Calculated properties

Task: estimate the r2SCAN result for cubic BaSr7Nb8O24 (Pm-3m).
Answer: convex hull distance ΔE_hull 3 meV per atom, cohesive energy (E_coh) 6.45 eV atom⁻¹, Fermi-level density of states 0.25 per eV per atom, bare Sommerfeld coefficient 24.0 mJ/(mol K²) and ρ 5.89 g/cm^3

Task: estimate the PBEsol+DMFT result for orthorhombic Ba2CuO3 (Immm) (ε_[010] = +1.2%, uniaxial).
Answer: linear specific heat coefficient γ 1.956 mJ/(mol K²)

Q: What does r2SCAN give for Y5Rh4Ir (P4/mmm)?
A: The convex hull distance ΔE_hull is 7 meV per atom, the cohesive energy (E_coh) is 5.82 eV atom⁻¹, the Fermi-level density of states is 0.40 per eV per atom, the bare Sommerfeld coefficient is 9.4 mJ/(mol K²), the ρ is 8.73 g/cm^3 and the formation enthalpy with spin-orbit coupling is -0.867 eV atom⁻¹.

Q: What does r2SCAN give for orthorhombic Ni5Si (Amm2)?
A: The convex hull distance ΔE_hull is 107 meV per atom, the cohesive energy (E_coh) is 4.84 eV atom⁻¹, the Fermi-level density of states is 1.01 per eV per atom, the bare Sommerfeld coefficient is 14.28 mJ/(mol K²) and the ρ is 8.47 g/cm^3.

Q: What does r2SCAN give for tetragonal Sc12HfAl3 (P4/mmm)?
A: The convex hull distance ΔE_hull is 59 meV per atom, the cohesive energy (E_coh) is 4.25 eV atom⁻¹, the Fermi-level density of states is 0.75 per eV per atom, the bare Sommerfeld coefficient is 28.3 mJ/(mol K²), the ρ is 3.69 g/cm^3 and the formation enthalpy with spin-orbit coupling is -0.164 eV atom⁻¹.

Task: estimate the r2SCAN+rVV10 result for trigonal BiS (P-3m1).
Answer: convex hull distance ΔE_hull 40 meV per atom, cohesive energy (E_coh) 3.15 eV atom⁻¹, Fermi-level density of states 0.09 per eV per atom, bare Sommerfeld coefficient 0.40 mJ/(mol K²), ρ 7.25 g/cm^3 and formation enthalpy with spin-orbit coupling -0.252 eV atom⁻¹
Experimentally, BiS (phase not stated) has a density of 7.7 g/cm³.

Task: estimate the r2SCAN result for tetragonal SrIn4 (I4/mmm).
Answer: convex hull distance ΔE_hull 0.0 meV per atom, cohesive energy (E_coh) 2.69 eV atom⁻¹, Fermi-level density of states 0.18 per eV per atom, bare Sommerfeld coefficient 2.10 mJ/(mol K²) and ρ 6.22 g/cm^3

Task: estimate the r2SCAN result for monoclinic Au2ZnAl (Cm).
Answer: convex hull distance ΔE_hull 39 meV per atom, cohesive energy (E_coh) 3.26 eV atom⁻¹, Fermi-level density of states 0.20 per eV per atom, bare Sommerfeld coefficient 1.92 mJ/(mol K²), ρ 12.54 g/cm^3 and formation enthalpy with spin-orbit coupling -0.300 eV atom⁻¹

Q: What does PBEsol+DMFT give for cubic NbNiCo4 (F-43m) (keeping the NbIrCo4 lattice)?
A: The linear specific heat coefficient γ is 83.28 mJ/(mol K²).

Task: estimate the r2SCAN result for cubic Ta3Sb (Pm-3n).
Answer: vibrational entropy at 50 K 14.0 J/(mol K), vibrational entropy at 100 K 50.4 J/(mol K), vibrational entropy at 200 K 107.6 J/(mol K), vibrational entropy at 298 K 145.2 J/(mol K), vibrational entropy at 600 K 213.2 J/(mol K) and vibrational entropy at 1000 K 264.0 J/(mol K)

Task: estimate the r2SCAN result for tetragonal BaIr2GaAs (I4mm).
Answer: convex hull distance ΔE_hull 14 meV per atom, cohesive energy (E_coh) 5.12 eV atom⁻¹, Fermi-level density of states 0.21 per eV per atom, bare Sommerfeld coefficient 2.45 mJ/(mol K²), ρ 10.4 g/cm^3 and formation enthalpy with spin-orbit coupling -0.695 eV atom⁻¹

Q: What does PBEsol+DMFT give for trigonal RuCo4Ni (P3m1)?
A: The linear specific heat coefficient γ is 66.84 mJ/(mol K²).

Q: What does r2SCAN give for Ca3LaNi8 (R3m)?
A: The convex hull distance ΔE_hull is 15 meV per atom, the cohesive energy (E_coh) is 4.11 eV atom⁻¹, the Fermi-level density of states is 0.98 per eV per atom, the bare Sommerfeld coefficient is 27.6 mJ/(mol K²) and the ρ is 6.59 g/cm^3.

Q: What does r2SCAN give for CaLa2S4 (I-42d)?
A: The heat capacity at constant volume (50 K) is 45.5 J/(mol K), the heat capacity at constant volume (100 K) is 106.4 J/(mol K), the heat capacity at constant volume (200 K) is 151.2 J/(mol K), the heat capacity at constant volume (298 K) is 163.1 J/(mol K), the heat capacity at constant volume (600 K) is 171.5 J/(mol K) and the heat capacity at constant volume (1000 K) is 173.6 J/(mol K).

Task: estimate the PBEsol+DMFT result for orthorhombic Fe2CoNiGe8 (Immm) (biaxial ε_∥ = -1.6%, (010) plane).
Answer: linear specific heat coefficient γ 22.24 mJ/(mol K²)

Task: estimate the r2SCAN result for Zn8Al (I4/mmm).
Answer: convex hull distance ΔE_hull 34 meV per atom, cohesive energy (E_coh) 1.67 eV atom⁻¹, Fermi-level density of states 0.28 per eV per atom, bare Sommerfeld coefficient 5.85 mJ/(mol K²) and ρ 6.96 g/cm^3